First-principles data

DFT-r2SCAN gives Sr3Ga4Ge2 (C2/m) an interband contribution to ε<sub>2</sub> at 0.5 eV of 17, an interband contribution to ε<sub>2</sub> at 0.75 eV of 14, an interband contribution to ε<sub>2</sub> at 1 eV of 14, an interband contribution to ε<sub>2</sub> at 1.25 eV of 10, an interband contribution to ε<sub>2</sub> at 1.5 eV of 8.9 and an interband contribution to ε<sub>2</sub> at 2 eV of 16.

DFT-r2SCAN gives the barium strontium fluoride Ba<sub>4</sub>SrF<sub>10</sub> (No. 87) an effective mass of holes in the a–b plane of 15 m_0 and a hole mass parallel to the c-axis of 6.0 m_0.

DFT-r2SCAN predicts that the strontium zinc fluoride SrZnF<sub>4</sub> (No. 36) has a NLO coefficient d<sub>powder</sub> of 0.07 pm/V, a largest second-harmonic generation d coefficient for all-parallel polarisations of 0.10 pm/V and a Miller's rule coefficient Δ of 0.032 pm/V.

PET-OMat-S (machine-learned potential) predicts that intermetallic SrRhZn (No. 62) (remark: without LO-TO splitting) has a highest optical phonon frequency at Γ of 168 cm⁻¹.

DFT-HSE06 gives the silver indium fluoride Ag<sub>5</sub>InF<sub>8</sub> (No. 12) a mean atomic volume of 16.8 A^3/atom.

DFT-HSE06 predicts that substitutional zirconium on the yttrium site in Y<sub>2</sub>OS<sub>2</sub> (No. 14) (4e site (0.08, 0.14, 0.32)) (remark: further charges may be stable) has a (+/0) thermodynamic transition level above the valence band edge of 2.93 eV and a (+/0) thermodynamic transition level below the conduction band edge of 0.65 eV.

r2SCAN+rVV10 predicts that CsHgInI4 (P21/m) has a zz component of the Cs electric-field-gradient tensor in its principal axis system of -2.82 ×10²¹ V/m², an EFG asymmetry parameter η at the Cs site of 0.16, a modulus of the cesium nuclear quadrupole coupling e²Qq/h of 0.234 MHz, a maximum cesium nuclear quadrupole resonance (NQR) frequency of 0.050 MHz, a zz component of the In electric-field-gradient tensor in its principal axis system of -3.69 ×10²¹ V/m² and an EFG asymmetry parameter η at the In site of 0.73.

r2SCAN+rVV10 gives the strontium lead selenide SrPb<sub>3</sub>Se<sub>4</sub> (No. 139) an energy above the convex hull of 2 meV/atom, a cohesive energy (E<sub>coh</sub>) of 3.86 eV atom⁻¹, a volumetric mass density of 7.25 g/cm^3 and a formation energy per atom including spin-orbit coupling of -1.018 eV atom⁻¹.

r2SCAN+rVV10 gives Sr4TeS3 (R-3m) (at 300 K) a lattice thermal conductivity κ<sub>L</sub> of 5.0 W/mK, a lattice thermal conductivity κ<sub>l</sub> in the absence of isotopic disorder of 5.0 W/mK, a lattice thermal conductivity at a grain size of 100 nm of 3.3 W/mK, a thermal diffusivity of the lattice of 3.7 mm²/s, a volumetric heat capacity at constant volume of 1.34 MJ/(m³ K) and a heat-capacity-weighted anharmonic linewidth (% of frequency) of 1.2.

DFT-r2SCAN gives the cesium silver fluoride CsAg<sub>5</sub>F<sub>8</sub> (No. 12) an Ag-4d N(E<sub>F</sub>) per eV per Ag atom of 0.40 and a F-2p N(E<sub>F</sub>) per eV per F atom of 0.13.

r2SCAN+rVV10 predicts that Ge<sub>2</sub>SiF<sub>8</sub> (No. 12) has a conduction-band effective mass of 1.60 m_0.

SevenNet-l3i5 (machine-learned potential) gives GeHfO<sub>4</sub> (No. 20) a min. optical phonon freq. at Γ (imag. as negative) of -40.43 cm⁻¹.